Calculated properties

crystal & space group & system & method & remark & result \\
\hline
monoclinic SrTi(PO4)2 & C2/c & negative charge carriers (e⁻) & r2SCAN+SOC & - & 600 K Seebeck coefficient when doped to 1e+18 carriers per cubic centimeter -785 uV/K; 600 K Seebeck coefficient when doped to 1e+19 carriers per cubic centimeter -587 uV/K; 600 K Seebeck coefficient when doped to 1e+20 carriers per cubic centimeter -388 uV/K; 600 K Seebeck coefficient when doped to 1e+21 carriers per cubic centimeter -184 uV/K \\
orthorhombic ScCo5P3 & Pnma & - & DFT-r2SCAN & - & scandium 3d density of states at the Fermi energy per eV per scandium atom 0.25; cobalt 3d density of states at the Fermi energy per eV per cobalt atom 0.36; phosphorus 3p density of states at the Fermi energy per eV per phosphorus atom 0.090 \\
Zn2SiO4 phase II & - & Li replacing Zn, in the growth that favours it most & r2SCAN with HSE06 band edges & further charges may be stable & defect formation energy with E_F halfway between the VBM and CBM 0.92 eV \\
monoclinic Y2CoGe3 & Cm & - & PET-OMat-S (machine-learned potential) & - & lowest ω_opt(Γ) (< 0 if imaginary) 86.16 1/cm \\
rhombohedral CoIn2TiO6 & R3 & +2.25% biaxial strain in the (0001) plane, other dimensions held & DFT-PBEsol & - & avg. NN distance r_NN 2.006 angstrom; shortest Ti–neighbor distance in the first coordination shell 1.912 angstrom; maximum first-shell Ti–neighbour separation r_max 2.120 angstrom \\
monoclinic Ba2Ca2Bi3 & C2/m & - & r2SCAN+rVV10 & - & V/N 40.2 A^3/atom \\
cubic LiNiH3 & Pm-3m & - & HSE06+SOC & - & intrinsic S at T = 300 K (DOS scattering model) -4 uV/K; intrinsic S at T = 600 K (DOS scattering model) -5 uV/K; intrinsic S at T = 900 K (DOS scattering model) -8 uV/K \\
MgMoO4 & C2/c & - & r2SCAN+rVV10 & without LO-TO splitting & ω_max(Γ) 937 1/cm \\